Simulation summary

* Ti3NiSi3 [C2/m]: r2SCAN meta-GGA atomic volume 14 Å³ per atom
* C₈H₆N₂O₂Se₄ [P1̄, no. 2]: r²SCAN+D3(BJ) crystal density 2.763 g/cm³, average nearest-neighbor distance 1.320 angstrom, unit-cell edge length a 4.691 angstrom, b 6.007 angstrom, cell length c 10.58 angstrom, average Se-site bond length (first coordination sphere) 1.853 angstrom
* C₈H₇ClO₂Ru [P2₁/c, no. 14], Mössbauer signal from 99Ru nuclei: r²SCAN+rVV10 Ru isomer shift δ (vs. Ru metal) -0.26 mm/s, ruthenium nuclear quadrupole coupling e²Qq 0.82 mm/s, principal EFG component Vzz at the Ru site 10.6 ×10²¹ V/m², quadrupole asymmetry parameter for ruthenium 0.74
* BiCr₄O₁₄Rb [P2₁/c, no. 14]: r2SCAN meta-GGA CBM effective mass 13.00 m0
* CaNiO₇P₂ [P1̄, no. 2], (101)-oriented surface, 2 O termination above Ni: r²SCAN+U calculated band gap at the surface 3.41 eV
* Ir₅Mn [Cmmm, no. 65]: BEEF-vdW density of states N(E) averaged over approximately EF ± 0.4 eV 0.915 states/eV per atom, spin polarization near EF 23.63 %, largest local magnetic moment (spin contribution) 2.493 Bohr magnetons
* ordered In₀.₂₅Ga₀.₇₅N [R3m, no. 160]: HSE06 hybrid DFT formation energy -0.3 eV per atom
* CaCuPdZn [R3m, no. 160]: r2SCAN meta-GGA worst-axis ρ0λ 17.9 ×10⁻¹⁶ Ω m²
* CGaTaZr [P6̄m2, no. 187]: r2SCAN meta-GGA ⟨ε2^inter⟩ (800–2500 nm) 33
* Fe₆V₇ [R3̄m, no. 166]: r2SCAN meta-GGA elastic tensor component C11 356 GPa, elastic tensor component C12 129 GPa, elastic tensor component C13 94.5 GPa, elastic tensor component C33 302 GPa, elastic tensor component C44 73.8 GPa, elastic tensor component C14 4.8 GPa
* Ta₂Se(001)/HgCdTe₂(001) [zincblende (100)]: r²SCAN+rVV10 (remark: this method failed a lab check: work of separation) work of separation (WoS) 0.37 J/m^2
* C₁₀H₁₀O₄Te₂ [P1̄, no. 2], pressurized to 1 GPa: HSE06+D3 CBM effective mass 1.16 m0
* La3Ir7Pd2 [R-3m]: DFT-LDA density of states N(E) averaged over approximately EF ± 0.4 eV 0.850 states/eV per atom
* As₃F₄PSr₄ [Cm, no. 8]: MS1 density of states N(E) averaged over approximately EF ± 0.4 eV 0.158 states/eV per atom
* B₆Cr₂V₃ [Cmmm, no. 65]: r2SCAN meta-GGA imaginary part of the dielectric constant due to interband transitions at 0.5 eV 86, imaginary part of the dielectric constant due to interband transitions at 0.75 eV 49, imaginary part of the dielectric constant due to interband transitions at 1 eV 39, imaginary part of the dielectric constant due to interband transitions at 1.25 eV 32, imaginary part of the dielectric constant due to interband transitions at 1.5 eV 24, imaginary part of the dielectric constant due to interband transitions at 2 eV 20
* F₆InMoSr [P3̄1c, no. 163]: r²SCAN+U elastic tensor component C11 71.8 GPa, elastic tensor component C12 48.0 GPa, elastic tensor component C13 22.4 GPa, elastic tensor component C33 14.4 GPa, elastic tensor component C44 10.0 GPa, elastic tensor component C15 3.1 GPa